DFT results

compound; symmetry; functional; remark; magnetic moment [μB per formula unit]
Ca₉Sb₂Te₆; R3̄; r2SCAN+rVV10; -; 0.00
Y₂SnI₂; R3̄m; r2SCAN+rVV10; -; 0.00
Hf2C; P-3m1; r²SCAN; -; 0.00
Ti₅Co₄Al; P4/mmm; r²SCAN; doubtful: it relaxed to a cell whose proportions differ from the given one's by over 8%; 4.77
GeCrTe₃; R3̄; LDA; -; 2.99
ScAuGe; P6₃mc; r²SCAN; -; 0.00
SrP2Se6; P21; r²SCAN; -; 0.00
SmPd₂Ga₂; I4/mmm; PBEsol; other calculations of this phase find no net moment; 6.02